Calculated properties

Task: estimate the r²SCAN+U+rVV10 result for Rb2NaCuBr5 (Cmc21).
Answer: opposite-spin valence band edge below the VBM 0.02 eV and opposite-spin CBM relative to the overall CBM 3.90 eV

Q: What does r²SCAN give for cubic antiperovskite Ca3GeO?
A: The bulk modulus is 65 GPa.